- La₆PtRh₂Ru [No. 146]: r²SCAN per-atom electron population of the occupied Rh(4d) states 8.4, Rh 4d-band center vs. EF (occupied states) -2.55 eV, per-atom electron population of the occupied Pt(5d) states 8.9, Pt 5d-band center vs. EF (occupied states) -3.75 eV
- OSr, (101̄1) thin film, ~15 Å thick, outermost O replaced by Se: PBEsol conduction band minimum below the vacuum level 5.41 eV
- alpha-O₈P₂Sr₃ [No. 166], point defect Auᵢ: r²SCAN, against HSE06's band edges donor energy level below the bottom of the conduction band 2.93 eV, defect acceptor level above the valence band edge 4.51 eV, ionisation energy of the defect's deepest level with respect to the closer band edge 2.93 eV
- O₃PbTi [No. 13]: r²SCAN conduction-band effective mass at 2° from the c axis 0.69 m_0, conduction-band effective mass 2° off the bc-plane normal 1.8 m_0, electron effective mass along the b axis 1.9 m_0